{"compound": "Mo3Be8Al", "space_group": "R3m", "method": "PBEsol+DMFT at 600 K with a fixed double counting", "magnetic-ion PDOS normalized to the total DOS at the poorer DMFT gap edge (0 when the gap is absent or determined by a wide band) [%]": 0.0}
{"compound": "Lu3Mg2ZnGa3", "space_group": "Amm2", "method": "r2SCAN", "volume [Å^3/atom]": 20.2}
{"compound": "LiLuO2", "space_group": "R-3m", "method": "r2SCAN", "mass per unit volume [g/cc]": 7.66, "energy relative to competing phases [meV atom⁻¹]": 76}
{"compound": "LiInO2", "space_group": "P41212", "method": "LDA", "directional harmonic mean hole mass ⟨1/mh*⟩⁻¹ [m_0]": 1.285}
{"compound": "ZnGaAlSe4", "space_group": "I-4", "method": "PBEsol", "static relative permittivity": 10.0}
{"compound": "2H-CuInO2", "space_group": "P63/mmc", "method": "r2SCAN", "remark": "doubtful", "directional harmonic mean hole mass ⟨1/mh*⟩⁻¹ [m_0]": 2.803}
{"compound": "NaScSe2", "space_group": "R-3m", "method": "r2SCAN+rVV10", "formation energy [eV per atom]": -1.85}
{"compound": "LiSbO3", "space_group": "R-3", "system": "temperature: 300, carriers: electrons, doping: 19", "method": "strained cells' stresses (r2SCAN+rVV10)", "longitudinal modulus CL as entered in AMSET [GPa]": 131}
{"compound": "Mo2SbP", "space_group": "P-6m2", "method": "PBEsol", "D(E) averaged from about 0.2 eV below to about 0.2 eV above EF [states/eV per atom]": 0.607, "average vF [10⁵ m/s]": 4.721, "arithmetic mean of the Voigt and Reuss shear moduli [GPa]": 104.4, "Hill Young's modulus EH [GPa]": 265.2, "c11 [GPa]": 271.5, "c12 [GPa]": 112.0}
{"compound": "Os(0001) at +1.8% strain, 230 °C, 10000 Pa", "method": "VASP (RPBE)", "lowest energy of exchange with the subsurface layer [eV]": 0.00, "ΔE‡(O + H) [eV]": 1.53, "barrier for the reaction of OH with atomic hydrogen [eV]": 1.01, "log10 of the surface cleaning time in seconds": 2.34}
{"compound": "SnSiTe", "space_group": "P4/nmm", "method": "rVV10", "volume [Å^3/atom]": 26.6}
{"compound": "CoTeBr", "space_group": "C2/m", "method": "r2SCAN+rVV10", "mass per unit volume [g/cc]": 6.36, "energy relative to competing phases [meV atom⁻¹]": 102, "cohesive energy per atom [eV per atom]": 3.30}